Calculated properties

Formula; Symmetry; Case; Method; Remark; Result
Ba6BiSe2At3; C2/m; -; r2SCAN+rVV10; -; energy of formation -1.77 eV/atom
LiEuPSe4; Ama2; -; r2SCAN0; -; energy of formation -1.13 eV/atom
SnAuTlTe₂; P2/c, No. 13; -; r2SCAN+rVV10; -; "field gradient Vzz (Tl) 3.74 ×10²¹ V/m²; field gradient's asymmetry (Tl) 0.69; field gradient Vzz (Sn) 14.2 ×10²¹ V/m²; field gradient's asymmetry (Sn) 0.29; field gradient Vzz (Te) -31.4 ×10²¹ V/m²; field gradient's asymmetry (Te) 0.61"
Zn₂Te₂O₇; P1, No. 1; -; r2SCAN; -; "elastic constant (C11) 119 GPa; elastic constant (C12) 46.2 GPa; elastic constant (C13) 53.8 GPa; elastic constant (C22) 101 GPa; elastic constant (C23) 43.2 GPa; elastic constant (C33) 138 GPa"
indium tellurate (In₂TeO₆); P321, No. 150; Oᵢ, growth conditions giving the lowest defect formation energy; r2SCAN with HSE06 band edges; -; "formation energy with Fermi level at valence band top (charge +2) 1.30 eV; formation energy with Fermi level at valence band top (charge +1) 1.98 eV; formation energy with Fermi level at valence band top (charge 0) 3.65 eV; formation energy with Fermi level at valence band top (charge -1) 6.74 eV; formation energy with Fermi level at valence band top (charge -2) 9.59 eV"
Sn₂CrBaCl₈; P1̄, No. 2; -; HSE06; -; computed band gap 3.16 eV
TaGe2; P6222; (0001) surface, 6.7 Å film; PBEsol; -; surface energy 2.08 J/m2
monolayer h-BN on VSe2; -; -; r2SCAN+rVV10 with HSE06 band edges; -; "electron barrier 4.043 eV; hole barrier 1.578 eV"
TaNb6W3; P21/m; -; r2SCAN; -; computed band gap with spin-orbit coupling 0.00 eV
AuAgCu₄; F4̄3m, No. 216; -; r2SCAN; -; "field gradient Vzz (Cu) -3.33 ×10²¹ V/m²; field gradient's asymmetry (Cu) 0.00; quadrupole coupling size (Cu) 17.7 MHz; highest NQR line (Cu) 8.84 MHz; field gradient Vzz (Ag) 0.00 ×10²¹ V/m²; field gradient Vzz (Au) 0.00 ×10²¹ V/m²"
V₃NbC₄; Pmmm, No. 47; -; MACE-MPA-0 (machine-learned potential); -; lowest optical phonon at the zone centre (negative if imaginary) 140.1 cm⁻¹
Ga₄Zn₃NiSr₂; P4̄m2, No. 115; -; r2SCAN; -; states at the Fermi level 0.48 per eV per atom
amorphous As23Te77; -; -; r2SCAN+rVV10; a learned potential made the glass; density 5.53 g/cm³
Cu₂AgI₄; P4̄2m, No. 111; pressure: 1 GPa; PBEsol; -; density of states within about 0.2 eV of the Fermi level 0.670 states/eV per atom
Rb₂GeF₂Cl₄; I4/mmm, No. 139; -; r2SCAN+D3(BJ)-ATM; without LO-TO splitting; top optical phonon 606 cm-1
PtRu₃Sc₂; R3̄m, No. 166; -; SevenNet-0 (machine-learned potential); -; volume 16.9 Å³/atom
WTeCl₄; P1̄, No. 2; -; rVV10; -; lowest optical phonon at the zone centre (negative if imaginary) 33.05 cm⁻¹
Bi4CrS7; C2/m; -; r2SCAN; -; net moment 0.33 μB/atom
GaInSTe₂; Cc, No. 9; (001) in-plane biaxial strain of -1.5%; PBEsol; -; lowest optical phonon at the zone centre (negative if imaginary) 35.38 cm⁻¹
HfN (100) [Fm3̄m] on ScPtSb (100) [F4̄3m]; -; -; r2SCAN+rVV10; this method failed a lab check: work of separation; work of separation 2.04 J/m²
BiRhMg₄; C2/c, No. 15; -; r2SCAN; -; mean interband ε2 from 800 to 2500 nm 22
Zn₄Pd₂La; P4₂/mnm, No. 136; -; r2SCAN; -; "nearest neighbours (Pd–Zn) 2.59 Å; nearest neighbours (La–Pd) 2.94 Å"
Pm-3m HoHg(110) on I41/amd NbBO4(110); -; -; r2SCAN+rVV10; this method failed a lab check: work of separation; work of separation 2.40 J/m²
Ga₆CsSb₇; P2₁, No. 4; -; r2SCAN+rVV10; -; energy of formation -0.26 eV/atom